- MnCuAu14 (Amm2): r²SCAN closest Cu–Au contact distance 2.78 Å, closest Mn–Au contact distance 2.79 Å, shortest Au–Au distance 2.84 Å
- rhombohedral ZnHfO$_{3}$ (No. 148): HSE atomic volume 11.5 A^3/atom
- CsKCdBr4 (P21/m): r2SCAN+rVV10 shifted to the HSE06 gap n$_{b}$(589 nm) 1.75, principal refractive index at 589 nm (axis close to the bc-plane normal) 1.76, refractive index (589 nm, 9° from c) 1.77
- CeBr3 (P63/m): r2SCAN+U valence-band effective DOS at 300 K 1.8e+21 cm^-3, splitting between the top valence band and the next same-spin band 0.00 eV, magnitude of the VBM offset between spin channels 0.59 eV
- cubic ordered Cd$_{0.75}$Zn$_{0.25}$S (No. 215): r2SCAN+rVV10 volumetric mass density 4.69 g/cm3, energy relative to the most stable decomposition products 12 meV atom⁻¹, energy of cohesion 3.07 eV atom⁻¹
- monoclinic KCaCoCl$_{5}$ (No. 15): HSE magnitude of the largest Co magnetic moment within atomic spheres 2.61 μB
- orthorhombic Si$_{2}$CGe (No. 31), -1.2% uniaxial deformation along [010]: rev-vdW-DF2 D(E) averaged from about 0.2 eV below to about 0.2 eV above E$_{F}$ 0.173 states/eV per atom
- SrIn2USe4 (P2/m): r2SCAN+rVV10 shifted to the HSE06 gap static refractive index n(0) 2.86, electronic part of the relative permittivity (ε$_{el}$) 8.15, index of refraction at 589 nm 3.19, long-wavelength Δn 0.277, Δn(589 nm) 0.650, photon energy at which the direct absorption coefficient reaches 1 μm⁻¹ 1.59 eV
- Pm-3n W(100) on P63/mmc Zr(10-10): r2SCAN+rVV10 work of separation W$_{sep}$ 4.97 J/m^2, minimum interfacial distance 2.62 Å, junction contact potential 0.667 eV
- magnesite (magnesium carbonate), Cl$_{O}$, under the most favorable growth conditions for the defect: r2SCAN with HSE06 band edges ΔE$_{f}$(q = +1) with the Fermi energy at the VBM 0.05 eV, ΔE$_{f}$(q = 0) with the Fermi energy at the VBM 4.58 eV, ΔE$_{f}$(q = -1) with the Fermi energy at the VBM 10.16 eV
- tetragonal scheelite lutetium orthoniobate, F$_{O}$, under the most favorable growth conditions for the defect: r2SCAN with HSE06 band edges ΔH$_{f}$ (E$_{F}$ = E$_{VBM}$ + E$_{g}$/2) -0.42 eV
- tetragonal ordered Ga$_{0.5}$Al$_{0.5}$P (No. 115), -0.5% biaxial strain parallel to (001): GGA-PBEsol atomic volume 20.2 A^3/atom
- monoclinic chromous fluoride (CrF$_{2}$) (No. 14): r2SCAN+U E$_{hull}$ 14 meV atom⁻¹, volumetric mass density 3.81 g/cm3 [observed: density 3.79 g/cm³ (298 K)]
- monoclinic Pd$_{2}$ZrTe$_{3}$ (No. 11): r2SCAN+rVV10 perceptual lightness L* 66, a* value -3, CIE 1976 b* coordinate -6, CIELAB chroma C* 7
- monoclinic HgZn$_{2}$Se$_{3}$ (No. 9), Se$_{i}$, under the most favorable growth conditions for the defect: r2SCAN+rVV10 with HSE06 band edges ΔH$_{f}$ (E$_{F}$ = E$_{VBM}$ + E$_{g}$/2) 2.08 eV
- tetragonal BaMnPF (No. 129): r²SCAN maximum atomic magnetic moment μ$_{max}$ 3.85 μB, spontaneous magnetization 0.00 T, energy change from FM to the most stable non-FM ordering -499 meV per magnetic atom
- (001)-oriented tetragonal MgHfSb surface (No. 129), thickness t = 7.3 Å: DFT-LDA (remark: doubtful: it includes the strain energy of another functional's geometry) surface energy σ 0.70 J/m^2
- orthorhombic MgP$_{2}$ (No. 33): r²SCAN (remark: signs depend on the cell's orientation) piezoelectric strain tensor component d$_{15}$ -4.2 pC/N, piezoelectric strain tensor component d$_{24}$ 2.4 pC/N, piezoelectric strain tensor component d$_{31}$ -1.6 pC/N, piezoelectric strain tensor component d$_{32}$ 1.0 pC/N, piezoelectric strain tensor component d$_{33}$ -0.2 pC/N
- orthorhombic EuCu$_{4}$Ga (No. 65): r²SCAN plasma frequency 4.93 eV, Fermi-surface rms average of v$_{F}$ 5.04 ×10⁵ m/s, ρλ 10.9 ×10⁻¹⁶ Ω m², ħω_p,min 3.94 eV, maximum plasma frequency 5.75 eV, best-axis ρλ 8.46 ×10⁻¹⁶ Ω m²
- TlCdZnCl5 (C2/c): r2SCAN+rVV10 average Tl Bader charge 0.78 e, average Cd Bader charge 1.24 e, average Zn Bader charge 1.19 e, average Cl Bader charge -0.64 e
- rhombohedral PbSc$_{2}$GeO$_{6}$ (No. 146): MACE-MPA-0 (machine-learned potential) wavenumber of the lowest-lying optical phonon at the Brillouin zone centre (negative if imaginary) 77.36 1/cm
- monoclinic Ca$_{2}$CdBr$_{6}$ (No. 12): HSE theoretical energy gap 4.37 eV
- rhombohedral YFe$_{3}$ (No. 166): r²SCAN plasma frequency 2.72 eV, Fermi-surface rms average of v$_{F}$ 2.93 ×10⁵ m/s, ρλ 25.1 ×10⁻¹⁶ Ω m², ħω_p,min 2.28 eV, maximum plasma frequency 2.92 eV, best-axis ρλ 23.3 ×10⁻¹⁶ Ω m²
- triclinic Ag$_{6}$CuCl$_{12}$ (No. 2): r2SCAN+U+rVV10 formation energy -0.55 eV atom⁻¹
- triclinic Li$_{5}$Mn$_{6}$O$_{12}$ (No. 1): r2SCAN+U splitting between the top valence band and the next same-spin band 0.04 eV
- amorphous Si58Al42 oxynitride with 28% N: r²SCAN (remark: a learned potential made the glass) static dielectric constant ε$_{0}$ 7.313
- orthorhombic Y$_{6}$Ru$_{2}$Cu (No. 71): r²SCAN reflectance (λ = 450 nm) 55 %, reflectance (λ = 550 nm) 56 %, reflectance (λ = 633 nm) 55 %, reflectance (λ = 650 nm) 55 %
- tetragonal Y$_{2}$FeAuC (No. 123): r²SCAN atomic volume 18.6 A^3/atom
- orthorhombic CaPdSn$_{6}$ (No. 38): r²SCAN Fermi-level DOS including spin-orbit effects 0.42 per eV per atom
- Mg2B2O5 (P-1), electrons: r2SCAN+SOC peak thermoelectric power factor per relaxation time at 300 K 3.0 ×10¹⁰ W/(m K² s), peak thermoelectric power factor per relaxation time at 600 K 8.3 ×10¹⁰ W/(m K² s), peak thermoelectric power factor per relaxation time at 900 K 15 ×10¹⁰ W/(m K² s)
- TiV2C3 (P-3m1), spin-orbit: if heavy: r2SCAN with the coupling to phonons electronic heat capacity coefficient calculated with r2SCAN, after any correction for spin-orbit interaction 11.09 mJ/(mol K²)
- trigonal ordered Rb$_{0.5}$K$_{0.5}$SnBi (No. 156): r2SCAN+rVV10 closest Sn–Bi contact distance 2.99 Å, closest K–Bi contact distance 3.59 Å, closest Rb–Bi contact distance 3.71 Å